Computed values

According to r2SCAN+D3(BJ), TaSeS in P-3m1 has a unit cell volume of 249.0 Å³ and a number of formula units Z of 4. At the r2SCAN+U level, the gallium vanadium oxide Ga<sub>3</sub>VO<sub>6</sub> in R3 shows a unit cell volume (hexagonal axes, 30 atoms) of 294.3 Å³ and a volume per atom of 9.810 Å³. At the r2SCAN level, the magnesium titanium carbide Mg<sub>2</sub>Ti<sub>6</sub>C<sub>7</sub> in Fm-3m shows a unit cell volume of 670.8 Å³, a number of formula units Z of 4 and a volume per atom of 11.18 Å³. At the PBEsol level, InAlB2P4 in Pmm2 shows a unit cell volume of 132.6 Å³ and a number of atoms in the cell of 8. At the PET-OMat-S (machine-learned potential) level, MgSc<sub>2</sub>Pt<sub>2</sub> intermetallic in Immm shows a cell volume V of 191.1 Å³ and a number of formula units Z of 2. At the r2SCAN level, the bismuth scandium oxide Bi<sub>3</sub>ScO<sub>6</sub> in R-3 shows a cell volume (hexagonal axes, Z = 6) of 963.0 Å³ and a volume per atom of 16.05 Å³. At the r2SCAN level, Pb<sub>3</sub>Ti<sub>3</sub>O<sub>6</sub>(BO<sub>3</sub>)<sub>2</sub> in P31m shows a cell volume V (Z = 1) of 254.0 Å³ and a volume per atom of 12.70 Å³. According to PET-MAD-S 1.6 (machine-learned potential), CsLiZnS2 in I-4m2 has a conventional cell volume (Z = 2) of 232.0 Å³ and a volume per atom of 23.20 Å³. According to PBEsol, Y2Si2O7 in P21/m has a volume of the conventional unit cell of 280.1 Å³ and a number of formula units Z of 2. At the PET-OMat-S (machine-learned potential) level, Zr3TiO6Te2 in Pm shows a cell volume of 205.7 Å³, a number of atoms in the cell of 12 and a volume per atom of 17.14 Å³. According to WC, fcc copper has a unit cell volume of 44.84 Å³, a number of atoms in the cell of 4 and a volume per atom of 11.21 Å³. According to PBE, Pr2Mn9Co3P7 in Pm has a cell volume (21 atoms) of 273.6 Å³. According to PBEsol, the francium niobium bromide Fr<sub>2</sub>NbBr<sub>6</sub> in Fm-3m has a unit cell volume of 1247 Å³ and a number of formula units Z of 4. According to LDA, B11 ZrAg has a unit cell volume (4 atoms) of 74.94 Å³ and a volume per atom of 18.74 Å³. At the r2SCAN level, the magnesium cadmium zinc telluride MgCdZn<sub>4</sub>Te<sub>6</sub> in P3m1 shows a volume of the unit cell (12 atoms) of 365.8 Å³. At the B3LYP level, LaTlSeTe in P-6m2 shows a conventional cell volume (Z = 2) of 300.0 Å³ and a volume per atom of 37.50 Å³.